r2SCAN+rVV10 shifted to the HSE06 gap gives CaLa2Te4 (I-42d, #122) a refractive index at long wavelengths of 3.06, an electronic permittivity of 9.37, a refractive index at 589 nm of 3.74, a birefringence at long wavelengths of 0.034, a birefringence at 589 nm of 0.043 and an onset of direct absorption at 1 per μm of 2.06 eV. r2SCAN+rVV10 shifted to the HSE06 gap predicts that ordered BaSe0.5S0.5 (Pmmn, #59) has a refractive index at long wavelengths of 2.15, an electronic permittivity of 4.62, a refractive index at 589 nm of 2.26, a birefringence at long wavelengths of 0.001, a birefringence at 589 nm of 0.001 and a Abbe number of 12. r2SCAN shifted to the HSE06 gap gives cadmium oxyorthosilicate (P4/nmm, #129) a refractive index at long wavelengths of 1.93, an electronic permittivity of 3.73, a refractive index at 589 nm of 1.99, a birefringence at long wavelengths of 0.010, a birefringence at 589 nm of 0.012 and an onset of direct absorption at 1 per μm of 3.41 eV. r2SCAN shifted to the HSE06 gap predicts that Cs3F6RbTl2 (C2/m, #12) has a refractive index at long wavelengths of 1.66, an electronic permittivity of 2.77, a refractive index at 589 nm of 1.69, a birefringence at long wavelengths of 0.006, a birefringence at 589 nm of 0.007 and a Abbe number of 36.